DFT results

According to MEAM (force field), Pt2Mo-type VNi2 in Immm (-0.8% biaxial strain in the (001) plane) (remark: doubtful: it relaxed to a cell whose proportions differ from the given one's by over 8%) has a lowest optical phonon at the zone centre (negative if imaginary) of 222.0 cm⁻¹.